DFT results

Compound & Space group & Method & Result \\
\hline
trigonal InGeP & P3m1, trigonal & r2SCAN meta-GGA & volume of the unit cell (Z = 2) 148.9 Å³ \\
4H-Ge & P6₃/mmc, hexagonal & PET-OMAD-S (machine-learned potential) & volume of the unit cell 182.3 Å³; number of atoms in the cell 8 \\
rhombohedral B₅P₃As₂ & R3m, rhombohedral & r2SCAN meta-GGA & volume of the unit cell (hexagonal axes) 373.5 Å³; number of formula units Z 3 \\
orthorhombic BiSbIn₂O₆ & Pmn2₁, orthorhombic & DFT (PBEsol) & volume of the unit cell 269.5 Å³; number of atoms in the cell 20 \\
chalcopyrite ZnSiP₂ & I4̄2d, tetragonal & DFT (PBEsol) & volume of the unit cell (Z = 4) 299.7 Å³; volume per atom 18.73 Å³ \\
tetragonal ordered CdSi₀.₅Ge₀.₅As₂ & I4̄, tetragonal & PET-OMat-S (machine-learned potential) & volume of the unit cell 409.6 Å³; number of atoms in the cell 16 \\
tetragonal Al₈Fe₄Lu & I4/mmm, tetragonal & r2SCAN meta-GGA & volume of the unit cell 372.8 Å³; number of atoms in the cell 26 \\
monoclinic SnLuCsS₄ & P2₁/m, monoclinic & r²SCAN+rVV10 & volume of the unit cell (Z = 2) 417.8 Å³; volume per atom 29.84 Å³ \\